First-principles data

At the r2SCAN with HSE06 band edges level, Mg on In's site in delafossite CuInO2 in R-3m shows a unpaired electrons (charge 0) of 1 and a unpaired electrons (charge -1) of 0.00.
According to r2SCAN, BaRh4B in P6/mmm has a colour CIELAB (L*) of 82, a colour CIELAB (a*) of 1, a colour CIELAB (b*) of 2 and a colour CIELAB (C*) of 3.
At the r2SCAN+rVV10 level, Na4AlSe3 in C2/m shows a formation energy of -1.18 eV/atom.
At the r2SCAN level, BaGa2As2O7 in R32 shows an electronic permittivity of 3.04, an ionic permittivity of 6.84, a refractive index of 1.74, a birefringence of 0.089, a reflectance below the gap of 0.074 and an electronic polarisability of 20.1 Å³ per formula unit.
According to r2SCAN+rVV10, Cs3MgBr5 in I4/mcm has an energy above hull of 14 meV/atom, a cohesive energy of 3.25 eV/atom and a density of 3.94 g/cm³.
According to r2SCAN, SrAl2(P2O7)2 in P-1 (temp. 600 K) has a lattice thermal conductivity within one 100 nm grain (a) of 2.8 W/(m K), a lattice thermal conductivity within one 100 nm grain (b) of 2.5 W/(m K) and a lattice thermal conductivity within one 100 nm grain (c) of 1.8 W/(m K).
At the r2SCAN+U and HSE06 level, Ca4MnFe3O10 in P21/c shows a highest polar longitudinal frequency of 750 cm-1.
At the r2SCAN level, Zr6ON2(010) in Pnnm shows a work function of 3.30 eV.